| crystal | space group | theory | result |
|---|---|---|---|
| Zn8Ga6Al | R-3 | DFT (r2SCAN) | interband part of Im ε(ω) at a photon energy of 0.5 eV 191; interband part of Im ε(ω) at a photon energy of 0.75 eV 129; interband part of Im ε(ω) at a photon energy of 1 eV 104; interband part of Im ε(ω) at a photon energy of 1.25 eV 85; interband part of Im ε(ω) at a photon energy of 1.5 eV 66; interband part of Im ε(ω) at a photon energy of 2 eV 32 |
| EuGe2 | I4/mmm | HSE12s | average DOS within approximately ±0.2 eV of the Fermi level 0.428 states/eV per atom; spin polarisation of the electronic states near the Fermi level -4.86 %; largest local spin magnetic moment μ$_{spin}$ 6.965 μB |